[r2SCAN] (10-14) ilmenite MgSnO3 surface, a half-occupied layer of O termination above 2 O and MgSn: vertical relaxation of surface oxygen (negative towards the centre of the slab) = -0.02 Å